First-principles data

When Hf2Te (C2/m) (+1% biaxial strain in the (001) plane) is calculated with PET-OMat-S (machine-learned potential), the volume is 24.5 Å^3/atom.

We ran r²SCAN+rVV10 on the Fe(111) (Im-3m)/TlErS<sub>2</sub>(0001) (R-3m) interface (remark: this method failed a lab check: work of separation) and found that its work of separation W<sub>sep</sub> is 1.09 J/m².

When NpCa<sub>2</sub>Na<sub>3</sub>S<sub>6</sub> (C2/m) is calculated with r2SCAN, the energy above the convex hull is 17 meV per atom, the cohesive energy per atom is 4.30 eV/atom and the mass density is 3.50 g/cm³.

We ran r2SCAN on W<sub>7</sub>Si<sub>3</sub> glass (remark: a learned potential made the glass; this method failed its lab check) and found that its thermal conductivity at 600 K is 9.07 W/(m·K).

We ran r2SCAN on Rb<sub>3</sub>YB<sub>2</sub>O<sub>6</sub> (P-3m1) and found that its hole effective mass in the ab plane is 1.5 m0.

We ran HSE06 + spin-orbit coupling on InAs/Al0.1875Ga0.8125Sb on InAs(001) and found that its ΔE<sub>c</sub> (Al<sub>0.1875</sub>Ga<sub>0.8125</sub>Sb relative to InAs) is 1.034 eV, its ΔE<sub>v</sub> (InAs relative to Al<sub>0.1875</sub>Ga<sub>0.8125</sub>Sb) is -0.524 eV, its theoretical band gap E<sub>g</sub> of InAs is 0.300 eV and its theoretical band gap E<sub>g</sub> of Al<sub>0.1875</sub>Ga<sub>0.8125</sub>Sb is 0.810 eV.

We ran PBEsol on InCuRh<sub>2</sub>B (P4/mmm) and found that its lowest zone-centre optic mode frequency (negative when imaginary) is 58.85 cm⁻¹.

When HgMnSe<sub>4</sub>C<sub>4</sub>N<sub>4</sub> (I-4) is calculated with r2SCAN, the energy above the convex hull is 329 meV per atom, the cohesive energy per atom is 4.39 eV/atom, the mass density is 3.54 g/cm³ and the formation energy with SOC is 0.142 eV/atom.